Computed values

MgPt₄ZnGa₂ [R-3m] was studied in DFT-r2SCAN, where its enthalpy of formation equals -0.66 eV/atom.
Within r2SCAN + spin-orbit coupling, MnFe₃ [Fm-3m] is found to have a μ_orb of Mn (spins ∥ a) of -0.007 μB.